Calculated properties

Crystal, Symmetry, System, Functional, Remark, Result
NiO6Sr2Te, No. 14, -, r2SCAN+U, -, me* (DOS) 0.42 m_e; Nc at room temperature 6.8e+18 cm^-3; splitting between the lowest CB and the next like-spin CB 0.23 eV; hole effective mass mp* 1.8 m_e; valence-band density-of-states effective mass 2.5 m_e; effective density of states in the valence band at room temperature 9.7e+19 cm^-3
Cs2CuH4Li, No. 70, -, r2SCAN, -, mh* along a 0.86 m_e; hole effective mass along [010] 2.3 m_e; effective mass of holes in the c direction 6.2 m_e
As2O6Pd, No. 53, -, r2SCAN, -, me* (DOS) 3.8 m_e; Nc at room temperature 1.9e+20 cm^-3; ΔE to next CB 0.22 eV; hole effective mass mp* 5.5 m_e; valence-band density-of-states effective mass 12 m_e; effective density of states in the valence band at room temperature 1.1e+21 cm^-3
Cl8MgPb2Sn, No. 10, -, r2SCAN+rVV10 shifted to the HSE06 gap, -, "refractive index at 39° from [001] at a wavelength of 589 nm 2.06; refractive index n at 39° from [100] (λ = 589 nm) 2.10; n (E ∥ b, λ = 589 nm) 2.11"
claudetite II (As2O3), No. 14, hole transport, HSE06 + SOC, -, "S (600 K, doping 1e+18 cm⁻³) 642 μV/K; S (600 K, doping 1e+19 cm⁻³) 444 μV/K; S (600 K, doping 1e+20 cm⁻³) 251 μV/K; S (600 K, doping 1e+21 cm⁻³) 88 μV/K"
RuTe2, Pa-3, electrons, r2SCAN + SOC, "The undoped crystal's own electrons and holes change the coefficient by 10 μV/K or more up to 10¹⁸ per cm³ at 300 K, up to 10¹⁹ at 600 K and up to 10¹⁹ at 900 K, and the second set's often at heavier doping and lower temperature too. Those values hang on the gap, and on giving electrons and holes the same relaxation time. r2SCAN usually makes a gap too narrow. HSE06 gives these bands a gap of 0.72 eV", "S (600 K, doping 1e+18 cm⁻³) -160 μV/K; S (600 K, doping 1e+19 cm⁻³) -169 μV/K; S (600 K, doping 1e+20 cm⁻³) -83 μV/K"
CsP2Rh2, No. 139, -, "r2SCAN, from the Fermi surface", -, average plasma frequency 3.38 eV
C17H14O6S, No. 2, -, r2SCAN+rVV10, -, mean Bader atomic volume of carbon 10.0 Å³; mean Bader atomic volume of hydrogen 6.2 Å³; mean Bader atomic volume of oxygen 16.3 Å³; mean Bader atomic volume of sulfur 5.7 Å³